Computed values

compound  symmetry  method  CIE L*  CIELAB a*  b* (CIELAB color)  C* value in CIELAB color space
Sc2HfSb3  No. 139  r2SCAN+rVV10  71  -1  -2  2
Pd3HgH  No. 221  r²SCAN  79  1  3  3
In2SnSe  I-42d  r2SCAN+rVV10  69  3  2  4
Ba4AuBi2As2  C2/m  r2SCAN+rVV10  70  -1  -3  3
Sc2MoRh9  P4/mmm  r²SCAN  86  0.00  7  7
BaPd5Si2  No. 71  r²SCAN  77  1  2  2
YAu3In  No. 59  r²SCAN  81  2  6  6
Sr2MgPd4As3  P-4m2  r²SCAN  76  -5  20  20
ScRuAl  No. 107  r²SCAN  75  0.00  5  5
Ca6Ga5  Immm  r²SCAN  77  8  0.00  8
HfTiCuZn  No. 216  r²SCAN  71  7  0.00  7
CaPt6Ga4  No. 187  r²SCAN  78  2  0.00  2